Computed values

An In atom occupying a Ga lattice site in La-Ru-Ga compound La5Ru3Ga2 [I213] (site fraction 1/8) was studied in PET-OMat-S (machine-learned potential), where its substitutional energy equals 0.47 eV.